| Formula | Symmetry | Functional | Result |
|---|---|---|---|
| tetragonal TiMn₂Ga₄ | I4/mmm | r2SCAN meta-GGA | energy above the convex hull 74 meV per atom; E_coh 3.48 eV atom⁻¹; Fermi-level density of states 0.44 per eV per atom; bare electronic specific heat coefficient γ 7.21 mJ/(mol K²); mass density 7.05 g cm⁻³ |
| Pu2Ir3Si | R-3m | r2SCAN meta-GGA | energy above the convex hull 0.0 meV per atom; E_coh 6.31 eV atom⁻¹; Fermi-level density of states 0.81 per eV per atom; bare electronic specific heat coefficient γ 11.40 mJ/(mol K²); mass density 17.43 g cm⁻³; formation energy per atom including spin-orbit coupling -0.909 eV atom⁻¹ |
| rhombohedral YCo₂NiGa₄ | R3̄m | r2SCAN meta-GGA | energy above the convex hull 84 meV per atom; E_coh 4.07 eV atom⁻¹; Fermi-level density of states 0.36 per eV per atom; bare electronic specific heat coefficient γ 6.80 mJ/(mol K²); mass density 7.48 g cm⁻³ |
| orthorhombic Y₆Ag₅Ga | Cmmm | r2SCAN meta-GGA | energy above the convex hull 9 meV per atom; E_coh 3.88 eV atom⁻¹; Fermi-level density of states 0.56 per eV per atom; bare electronic specific heat coefficient γ 16.0 mJ/(mol K²); mass density 6.67 g cm⁻³ |
| orthorhombic Cs₂LiNd(BO₃)₂ | Pbcm | r2SCAN meta-GGA | isochoric molar heat capacity at 50 K 62 J/(mol K); isochoric molar heat capacity at 100 K 119 J/(mol K); isochoric molar heat capacity at 200 K 178 J/(mol K); isochoric molar heat capacity at 298 K 211 J/(mol K); isochoric molar heat capacity at 600 K 263 J/(mol K); isochoric molar heat capacity at 1000 K 283 J/(mol K) |
| rhombohedral SnAs₃ | R3̄m | r2SCAN meta-GGA | energy above the convex hull 0.0 meV per atom; E_coh 3.01 eV atom⁻¹; Fermi-level density of states 0.22 per eV per atom; bare electronic specific heat coefficient γ 2.08 mJ/(mol K²); mass density 5.84 g cm⁻³; formation energy per atom including spin-orbit coupling -0.038 eV atom⁻¹ |
| LaRh2In | P4/mmm | r2SCAN meta-GGA | energy above the convex hull 88 meV per atom; E_coh 4.95 eV atom⁻¹; Fermi-level density of states 0.23 per eV per atom; bare electronic specific heat coefficient γ 2.12 mJ/(mol K²); mass density 9.83 g cm⁻³ |
| NbTeSe | R3m | r²SCAN+rVV10 | energy above the convex hull 16 meV per atom; E_coh 4.76 eV atom⁻¹; Fermi-level density of states 0.40 per eV per atom; bare electronic specific heat coefficient γ 2.82 mJ/(mol K²); mass density 6.67 g cm⁻³; formation energy per atom including spin-orbit coupling -0.769 eV atom⁻¹ |